Computed values

When FeNiB<sub>2</sub> [Amm2] is calculated with vdW-DF2 (remark: other calculations of this phase find no net moment), the net moment per formula unit is 1.14 μB.